Pb6S5 (C2/m) | PBEsol | unit cell volume (22 atoms): 587.9 Å³
ZrMoGaC (P3m1, No. 156) | r²SCAN+rVV10 | unit cell volume (Z = 4): 236.1 Å³ | volume per atom: 14.76 Å³
BaSi2 (P4332) | vdW-DF-C09 | unit cell volume (Z = 4): 301.7 Å³
Zn2SnGeW2O12 (P-3, No. 147) | r2SCAN | unit cell volume: 192.0 Å³ | number of formula units Z: 1
La2MoO6 (P-3m1, No. 164) | r2SCAN | unit cell volume (9 atoms): 111.1 Å³
BaGa2SiS6 (P1, No. 1) | HSE06 | unit cell volume (Z = 1): 234.7 Å³ | volume per atom: 23.47 Å³
Mg4Sn3GeN8 (Pm, No. 6) | r²SCAN+rVV10 | unit cell volume: 211.5 Å³ | number of formula units Z: 1 | volume per atom: 13.22 Å³
VPtNi (C2/c, No. 15) | PBEsol | unit cell volume: 151.8 Å³ | number of formula units Z: 4
Hg2SeTe (Pmc21, No. 26) | PBEsol | unit cell volume: 253.7 Å³ | number of formula units Z: 2 | volume per atom: 31.71 Å³
Al2B4As3PSb2 (Cm) | PBEsol | unit cell volume (24 atoms): 424.3 Å³
Pb4SeSTe2 (P4/mmm) | PBEsol | unit cell volume: 243.7 Å³ | number of atoms in the cell: 8
Sn3Pb3Se5Te (P3m1) | MACE-MPA-0 (machine-learned potential) | unit cell volume: 357.1 Å³ | number of formula units Z: 1
V2MoMn (F-43m, No. 216) | mBEEF | unit cell volume (Z = 4): 205.1 Å³
ordered Mg0.2Hg0.4Zn0.4S (I-4m2, No. 119) | PET-MAD-S 1.6 (machine-learned potential) | unit cell volume (20 atoms): 453.1 Å³
Cd4As2I3 (Pa-3, No. 205) | vdW-DF2 | unit cell volume (72 atoms): 2574 Å³ | volume per atom: 35.75 Å³
ScInYN3 (P-3m1) | PET-OMAD-S (machine-learned potential) | unit cell volume (Z = 2): 151.7 Å³
La2VMoN4 (P-6m2, No. 187) | PBEsol | unit cell volume: 96.76 Å³ | number of formula units Z: 1 | volume per atom: 12.10 Å³
Mg2Hg2S3Se (R3m) | HSE06 | unit cell volume (hexagonal axes): 603.0 Å³ | number of formula units Z: 3
Ti3MoCu2 (P4/mmm, No. 123) | HSEsol | unit cell volume (6 atoms): 87.01 Å³ | volume per atom: 14.50 Å³
Ti2Mn2Al3Ga (I4mm, No. 107) | r2SCAN (remark: doubtful) | unit cell volume: 238.6 Å³ | number of formula units Z: 2
Ca8Zn6CdSn (Cmmm, No. 65) | PET-OMat-S (machine-learned potential) | unit cell volume: 831.0 Å³ | number of atoms in the cell: 32
rocksalt SrO (Fm-3m, No. 225) | r²SCAN+rVV10 | unit cell volume (Z = 4): 135.8 Å³
AuBi2As (R3m, No. 160) | r²SCAN+rVV10 | unit cell volume (hexagonal axes, 12 atoms): 310.0 Å³
Ca8As5S (I-4) | r²SCAN+rVV10 | unit cell volume (28 atoms): 689.1 Å³ | volume per atom: 24.61 Å³
suolunite (Ca2Si2O5(OH)2·H2O) | r2SCAN | unit cell volume (Z = 8): 1312 Å³
MnPdAs (Pnma, No. 62) | r2SCAN | unit cell volume (12 atoms): 192.4 Å³ | volume per atom: 16.03 Å³
Cu3Ag2Au3 (Immm, No. 71) | r2SCAN | unit cell volume: 243.8 Å³ | number of formula units Z: 2
CdB2ZrO6 (R-3, No. 148) | PBEsol | unit cell volume (hexagonal axes): 325.9 Å³ | number of atoms in the cell: 30 | volume per atom: 10.86 Å³
omega-Ti | LDA | unit cell volume: 47.53 Å³ | number of atoms in the cell: 3 | volume per atom: 15.84 Å³
C2H6ISb (Pbca, No. 61) | r²SCAN+D3(BJ)-ATM | unit cell volume: 1185 Å³ | number of formula units Z: 8
Hf3Si3N8 (Pm, No. 6) | MACE-MPA-0+D3(BJ) (machine-learned potential) | unit cell volume: 184.0 Å³ | number of formula units Z: 1
ZnSnF6 (R-3, No. 148) | r2SCAN | unit cell volume (hexagonal axes): 318.7 Å³ | number of formula units Z: 3